{"compound": "BaSrO2", "space_group": "R-3m", "method": "r²SCAN", "NN Sr–O separation [Å]": 2.62, "NN Ba–O separation [Å]": 2.73}
{"compound": "BaCaPt4", "space_group": "F-43m", "method": "r²SCAN", "shortest Pt–Pt distance [Å]": 2.76, "NN Ba–Pt separation [Å]": 3.25, "NN Ca–Pt separation [Å]": 3.25}
{"compound": "TaFe2Pd", "space_group": "P4/mmm", "method": "r²SCAN", "NN Fe–Pd separation [Å]": 2.67, "NN Ta–Fe separation [Å]": 2.67}
{"compound": "Cs2Ga3(As3O10)(AsO4)2", "space_group": "C2/c", "method": "r²SCAN", "NN As–O separation [Å]": 1.65, "NN Ga–O separation [Å]": 1.88, "NN Cs–O separation [Å]": 2.98}
{"compound": "Cr5Rh6As", "space_group": "Immm", "method": "r²SCAN", "NN Rh–As separation [Å]": 2.51, "NN Cr–Rh separation [Å]": 2.53, "shortest Cr–Cr distance [Å]": 2.67}
{"compound": "Ge3N4", "space_group": "I-43d", "method": "r²SCAN", "NN Ge–N separation [Å]": 1.85}
{"compound": "Rb2NaTaS4", "space_group": "P-1", "method": "r2SCAN+rVV10", "NN Ta–S separation [Å]": 2.25, "NN Na–S separation [Å]": 2.73, "NN Rb–S separation [Å]": 3.25}
{"compound": "Ag3In", "space_group": "Pmm2", "method": "r²SCAN", "shortest Ag–Ag distance [Å]": 2.91, "NN Ag–In separation [Å]": 2.93}